Calculated properties

Formula & Symmetry & Theory & Reuss bulk modulus K$_R$ at 300 K (r2SCAN) [GPa] \\
\hline
LiAgO & I4/mmm, No. 139 & r²SCAN, Reuss's bound at 300 K & 65.9 \\